Simulation summary

lanthanum orthoantimonate [P2_1/c] by DFT-r2SCAN → avg. Bader charge (La) 2.26 e, avg. Bader charge (Sb) 3.04 e, avg. Bader charge (O) -1.33 e
GaIrMnV [I-4m2] by DFT-r2SCAN → avg. Bader charge (V) 1.04 e, avg. Bader charge (Mn) 0.42 e, avg. Bader charge (Ir) -1.55 e, avg. Bader charge (Ga) 0.09 e
RhNi2Sc3 [P4/mmm] by DFT-r2SCAN → avg. Bader charge (Sc) 1.51 e, avg. Bader charge (Ni) -1.45 e, avg. Bader charge (Rh) -1.63 e
La2ZnAl7 [P-4m2] by DFT-r2SCAN → avg. Bader charge (La) 1.34 e, avg. Bader charge (Zn) -0.85 e
Al16Pt3Sc4 [P4/mmm] by DFT-r2SCAN → avg. Bader charge (Sc) 1.37 e, avg. Bader charge (Pt) -4.34 e, avg. Bader charge (Al) 0.47 e
Al2MgSc3 [P4/mmm] by DFT-r2SCAN → avg. Bader charge (Sc) 1.21 e, avg. Bader charge (Al) -1.68 e
MnCr2V [I4/mmm] by DFT-r2SCAN → avg. Bader charge (V) 0.53 e, avg. Bader charge (Cr) -0.06 e, avg. Bader charge (Mn) -0.40 e
CaMnP2O8 [C2/m] by r2SCAN+U → avg. Bader charge (Ca) 1.70 e, avg. Bader charge (Mn) 2.13 e, avg. Bader charge (P) 3.88 e, avg. Bader charge (O) -1.45 e